{"formula": "K2Lu4TaNbO12", "sg": "Cm", "xc": "r2SCAN+D3(BJ)", "remark": "doubtful: it includes the strain energy of another functional's geometry", "energy of mixing from KLu2NbO6 and KLu2TaO6 in the C2/m structure [meV/atom]": 0.001}